We ran r2SCANh on MgBeSi2As4 (space group I-4) and found that its cell volume is 336.5 Å³, its number of atoms in the cell is 16 and its volume per atom is 21.03 Å³.

When BiInS2 (space group C2/m) is calculated with r2SCAN+rVV10, the cell volume is 425.8 Å³ and the number of atoms in the cell is 16.

We ran DFT-PBE on GaLuO3 (space group R3c) and found that its cell volume (hexagonal axes) is 353.7 Å³, its number of atoms in the cell is 30 and its volume per atom is 11.79 Å³.

We ran DFT-HSE06 on NiPbO3 (space group R-3) (remark: doubtful: it relaxed to a cell whose proportions differ from the given one's by over 8%) and found that its cell volume (hexagonal axes, Z = 6) is 501.9 Å³.

When Cd2SeTe (space group R-3m) is calculated with DFT-PBEsol, the cell volume (hexagonal axes) is 296.3 Å³ and the number of formula units Z is 3.

We ran DFT-PBEsol on Mo3MnAl2 (space group P4mm) and found that its cell volume is 85.64 Å³, its number of atoms in the cell is 6 and its volume per atom is 14.27 Å³.

We ran r2SCANh on Li5Ni3O8 (space group Cm) and found that its cell volume is 500.5 Å³, its number of formula units Z is 4 and its volume per atom is 7.820 Å³.

We ran DFT-PBEsol on CaSiH6 (space group R-3) and found that its cell volume (hexagonal axes, Z = 3) is 211.6 Å³ and its volume per atom is 8.818 Å³.